Computed values

As4Hg9O16 (R3c) by r2SCAN → number of 2p electrons per oxygen atom in filled states 5.1, occupied O 2p band centre relative to the VBM -2.56 eV
Ba2RhCuGa6 (R-3m) by r2SCAN → stiffness matrix element C11 126 GPa, stiffness matrix element C12 50.9 GPa, stiffness matrix element C13 37.6 GPa, stiffness matrix element C33 109 GPa, stiffness matrix element C44 32.8 GPa, stiffness matrix element C14 -16.1 GPa